Compound	Space group	System	Method	Remark	Result
ordered Mg0.25Zn0.75CN2	R-3m, No. 166	-	PBEsol	-	volume 10.6 Å³/atom
Sb2AsSe2	C2/m, No. 12	-	r2SCAN with spin–orbit coupling	The undoped crystal's own electrons and holes change the coefficient by 10 μV/K or more up to 10¹⁹ per cm³ at 300 K, up to 10¹⁹ at 600 K and up to 10²⁰ at 900 K, and the second set's often at heavier doping and lower temperature too. Those values, of which some even have their sign reversed, hang on the gap, and on giving electrons and holes the same relaxation time. r2SCAN usually makes a gap too narrow. HSE06 gives these bands a gap of 0.29 eV	undoped conductivity over relaxation time (300 K) 0.19 ×10¹⁸ per Ω m s; undoped conductivity over relaxation time (600 K) 1.3 ×10¹⁸ per Ω m s; undoped conductivity over relaxation time (900 K) 3.5 ×10¹⁸ per Ω m s
ZrGe2O6	P-31m, No. 162	-	r2SCAN	-	elastic constant (C11) 425 GPa; elastic constant (C12) 171 GPa; elastic constant (C13) 157 GPa; elastic constant (C33) 328 GPa; elastic constant (C44) 149 GPa; elastic constant (C15) 38.3 GPa
NdYb3S6	P21/m, No. 11	T/K = 600	r2SCAN+rVV10	-	median speed (heat carriers along the worst direction) 1.4 km/s; median lifetime (heat carriers along the worst direction) 11 ps
Hf2N2S	P-3m1, No. 164	sulfur monovacancy	HSE06	further charges may be stable	transition level above valence band (+2/+1) 1.28 eV; transition level below conduction band (+2/+1) 0.49 eV; transition level above valence band (+1/0) 1.61 eV; transition level below conduction band (+1/0) 0.16 eV
GdHS	P63/mmc	-	r2SCAN	-	calculated band gap 2.32 eV
R-3m Y2C(0001) on P4/mmm FePt(101)	-	-	r2SCAN+rVV10	-	work of separation 3.62 J/m²; shortest distance across 2.78 Å; contact potential -0.76 eV
CsTlAgBr3	P21/m, No. 11	-	r2SCAN+rVV10	-	volume 37.5 Å³/atom